Simulation summary

GGA-PBEsol gives SnSi2 in C2/m a volume of the conventional unit cell of 573.7 Å³ and a number of atoms in the cell of 24.

r²SCAN predicts that Ca3Ir2Ga3 in Pnma has a volume of the conventional unit cell (Z = 4) of 695.4 Å³ and a volume per atom of 21.73 Å³.

DFT-LDA predicts that TiO2-II in Pbcn has a volume of the conventional unit cell (Z = 4) of 119.3 Å³.

PET-OMAD-S (machine-learned potential) gives La2Ga2AlAs5 in I-4m2 a volume of the conventional unit cell of 563.1 Å³ and a number of atoms in the cell of 20.

r²SCAN+rVV10 predicts that BaHgSe2 in Pnma has a volume of the conventional unit cell (16 atoms) of 499.2 Å³ and a volume per atom of 31.20 Å³.

r²SCAN gives Zr3Nb2NiBi3 in P63/mcm a volume of the conventional unit cell (Z = 2) of 372.6 Å³ and a volume per atom of 20.70 Å³.

GGA-PBEsol gives Sr5Sn2Bi in I4/mcm a volume of the conventional unit cell of 1163 Å³, a number of atoms in the cell of 32 and a volume per atom of 36.33 Å³.

r²SCAN+D3(BJ) gives Hf3SnSe6Te2 in P2/m a volume of the conventional unit cell (12 atoms) of 330.9 Å³.

OFR2 predicts that Ti3Mo in Amm2 has a volume of the conventional unit cell of 131.0 Å³, a number of formula units Z of 2 and a volume per atom of 16.38 Å³.

BEEF-vdW gives Nb4AlC2As in P-6m2 a volume of the conventional unit cell (Z = 1) of 116.8 Å³.

GGA-PBE predicts that MnBO3 in Pnma has a volume of the conventional unit cell of 189.2 Å³ and a number of formula units Z of 4.

r²SCAN predicts that In3Al2Sb2As3 in Imm2 has a volume of the conventional unit cell (20 atoms) of 572.3 Å³ and a volume per atom of 28.61 Å³.

PET-OMat-S (machine-learned potential) gives NbRu4Al in F-43m a volume of the conventional unit cell (24 atoms) of 369.7 Å³.

DFT-LDA gives BaPbSSe in R3m a volume of the conventional unit cell (hexagonal axes) of 352.9 Å³ and a number of formula units Z of 3.

sX-LDA predicts that ScAlN2 in P4/mmm has a volume of the conventional unit cell of 38.79 Å³ and a number of formula units Z of 1.

r²SCAN gives Sc2Ni2Rh4B in I4/mmm a volume of the conventional unit cell (18 atoms) of 240.3 Å³.

r²SCAN gives MoNi3Pt4 in I4/mmm a volume of the conventional unit cell (Z = 2) of 217.8 Å³.

r²SCAN gives Ni3Cu2 in R-3m a volume of the conventional unit cell (hexagonal axes) of 162.8 Å³ and a number of formula units Z of 3.

PET-OMAD-S (machine-learned potential) gives RuRh7 in Fm-3m a volume of the conventional unit cell (Z = 4) of 430.6 Å³ and a volume per atom of 13.46 Å³.

r²SCAN predicts that Pr4Sc3Rh5O18 in P21/c has a volume of the conventional unit cell of 709.2 Å³ and a number of atoms in the cell of 60.

GGA-PBEsol gives CaAl2HfO6 in Imm2 a volume of the conventional unit cell of 198.2 Å³ and a number of formula units Z of 2.

HSE predicts that CdGa2O4 in R3m has a volume of the conventional unit cell (hexagonal axes) of 1921 Å³ and a number of formula units Z of 24.

GGA-PBEsol predicts that TiHfCN in P3m1 has a volume of the conventional unit cell of 43.15 Å³ and a number of atoms in the cell of 4.

r²SCAN gives HfTi3RhIr3GeSb3 in R3m a volume of the conventional unit cell (hexagonal axes) of 689.8 Å³ and a number of formula units Z of 3.